Calculated properties

| Formula | Space group | Theory | Result | experiment |
|---|---|---|---|---|
| tetragonal CaCo4In6 | I-42m | r²SCAN | calcium 3d density of states at the Fermi energy per eV per calcium atom 0.049; cobalt 3d density of states at the Fermi energy per eV per cobalt atom 0.28; indium 5s density of states at the Fermi energy per eV per indium atom 0.009; indium 5p density of states at the Fermi energy per eV per indium atom 0.066 | - |
| cubic Ge3N4 | P-43m | r²SCAN | theoretical density 5.57 g cm⁻³; E_compound − E_competing phases 184 meV per atom; cohesive energy per atom 4.38 eV atom⁻¹ | Ge3N4 (phase not stated): density = 5.25 g/cm³ (300 K) |